Computed values

Ba2AlSbO6 (space group Fm-3m) by r²SCAN -> square root of the 1D mean-square displacement of O at 0 K 5.4 pm, square root of the 1D mean-square displacement of O at room temperature 7.2 pm, square root of the 1D mean-square displacement of Al at 0 K 4.6 pm, square root of the 1D mean-square displacement of Al at room temperature 6.5 pm, square root of the 1D mean-square displacement of Sb at 0 K 2.7 pm, square root of the 1D mean-square displacement of Sb at room temperature 4.7 pm